Q: What does r2SCAN+rVV10 give for orthorhombic Cs$_4$Os$_2$OCl$_{10}$ [Pbca]?
A: The hole effective mass along the b axis is 23 m_e, the hole eff. mass (a direction) is 27 m_e and the hole effective mass along c is 40 m_e.

Q: What does SCAN give for cubic AuSn [Fm$\bar{3}$m] (remark: doubtful)?
A: The near-Fermi-level density of states (DOS, window half-width ≈ 0.4 eV) is 0.488 states/eV per atom.

Q: What does r²SCAN give for rhombohedral Rb$_2$Mg$_3$CdF$_{12}$ [R$\bar{3}$m]?
A: The average Bader charge of Rb is 0.94 e, the average Bader charge of Mg is 1.79 e, the average Bader charge of Cd is 1.73 e and the average Bader charge of F is -0.75 e.

Task: estimate the r2SCAN+U result for Mn7(HPO4)4(PO4)2 [P-1].
Answer: average Bader charge of Mn 1.61 e, average Bader charge of H 0.66 e, average Bader charge of P 3.88 e and average Bader charge of O -1.55 e

Task: estimate the r2SCAN+rVV10 result for Ca4CoNi3Ga8 [Cm].
Answer: atomic volume 17.7 Å³ per atom

Task: estimate the r2SCAN+rVV10 result for amorphous Sb$_{50}$Ge$_{17}$Se$_{33}$ (remark: a learned potential made the glass).
Answer: harmonic heat capacity at 500 K 0.248 J g⁻¹ K⁻¹ and harmonic heat capacity at 600 K 0.249 J g⁻¹ K⁻¹

Task: estimate the r2SCAN with HSE06's shift result for amorphous Ge33Sb24Se24S19 (remark: a learned potential made the glass).
Answer: refractive index at 1550 nm 3.957

Task: estimate the HSE result for orthorhombic PtNiGeSi [Pmm2] (at a pressure of 2.5 GPa) (remark: without LO-TO splitting).
Answer: maximum zone-center phonon frequency (no LO-TO splitting) 409 cm-1

Q: What does r2SCAN+rVV10 shifted to the HSE06 gap give for trigonal CaErInCl$_6$ [P$\bar{3}$1c]?
A: The long-wavelength limit of the optical refractive index n$_∞$ is 1.79, the high-frequency dielectric constant ε$_∞$ is 3.21, the refractive index at 589 nm is 1.84, the optical birefringence (λ → ∞) is 0.007, the 589 nm birefringence is 0.005 and the Abbe no. is 24.

Q: What does r²SCAN give for hexagonal ytterbium diboride [P6/mmm]?
A: The largest on-site spin moment (sphere-integrated) is 0.39 Bohr magnetons.

Task: estimate the r2SCAN shifted to the HSE06 gap result for tetragonal LaCmO$_2$Cl$_2$ [P4mm].
Answer: long-wavelength limit of the optical refractive index n$_∞$ 2.00, high-frequency dielectric constant ε$_∞$ 3.98, refractive index at 589 nm 2.03, optical birefringence (λ → ∞) 0.033, 589 nm birefringence 0.035 and Abbe no. 45

Q: What does r²SCAN give for orthorhombic CuGeAsTe [Pca2$_1$]?
A: The formation energy per atom is -0.07 eV atom⁻¹.

Q: What does r²SCAN give for tetragonal VRuIr$_2$ [P4/mmm]?
A: The bulk modulus B$_0$ is 334 GPa.

Task: estimate the r²SCAN result for tetragonal GdOs$_2$Si$_2$ [I4/mmm].
Answer: normalized volume derivative of the magnetic moment, (V/M)(dM/dV) 0.04 and hydrostatic bulk modulus 171 GPa

Q: What does r²SCAN give for orthorhombic SrYO(BO$_3$) [Pnma] (T = 300 K)?
A: The lattice contribution to the thermal conductivity parallel to a is 3.0 W m⁻¹ K⁻¹, the b-axis lattice thermal conductivity is 4.9 W m⁻¹ K⁻¹ and the lattice thermal conductivity along the c axis is 3.0 W m⁻¹ K⁻¹.

Task: estimate the r²SCAN result for the (0001) hexagonal YPt$_2$In surface [P6$_3$/mmc] (Y-terminated, with Pt beneath).
Answer: electron work function 2.25 eV